First-principles data

Task: estimate the DFT-r2SCAN result for tetragonal Al3Mn4W [P4/mmm].
Answer: log-log slope of magnetic moment versus volume 1.25 and bulk modulus (K) 142 GPa

Q: What does DFT-r2SCAN give for Cu3Al [I4/mmm]?
A: The imaginary part of the dielectric constant due to interband transitions at 3 eV is 13 and the imaginary part of the dielectric constant due to interband transitions at 5 eV is 7.0.